DFT results

Crystal; Space group; Theory; Result
orthorhombic Mn1 Na1 P1; Pnma, #62; r²SCAN+rVV10; volume of the unit cell (Z = 4) 211.6 Å³
orthorhombic Ca1 O6 V2; Cmce, #64; r²SCAN+rVV10; volume of the unit cell (72 atoms) 994.3 Å³
calcite CaCO3; -; HSEsol; "volume of the unit cell (hexagonal axes) 360.6 Å³; number of formula units Z 6"
tetragonal Si2 Tc2 Th1; I4/mmm, #139; r2SCAN; "volume of the unit cell 177.9 Å³; number of atoms in the cell 10"
monoclinic Bi1 Sb2; C2/m, #12; r²SCAN+rVV10; "volume of the unit cell 411.6 Å³; number of atoms in the cell 12"
monoclinic C8H16N2O6; P21/c, #14; r²SCAN+rVV10; "volume of the unit cell (64 atoms) 497.9 Å³; volume per atom 7.780 Å³"
monoclinic Cd2 Mg2 Se3 Te1; C2, #5; r2SCAN; volume of the unit cell (16 atoms) 465.9 Å³
tetragonal Al1 Mo1 V4; P4/mmm, #123; MACE-MPA-0 (machine-learned potential); volume of the unit cell (6 atoms) 83.84 Å³
tetragonal P2 Pd2 Y1; P4/mmm, #123; HSE03+SOC; "volume of the unit cell (Z = 1) 82.66 Å³; volume per atom 16.53 Å³"
tetragonal Cl5 Ni1 Tl3; I4/mcm, #140; PBE; volume of the unit cell (36 atoms) 1079 Å³
monoclinic Li1 Na1 S1 Se3 V2; C2/m, #12; MACE-MPA-0 (machine-learned potential); "volume of the unit cell (32 atoms) 593.6 Å³; volume per atom 18.55 Å³"
rhombohedral Cl1 Sc1; R-3m, #166; r2SCAN; "volume of the unit cell (hexagonal axes) 286.1 Å³; number of formula units Z 6"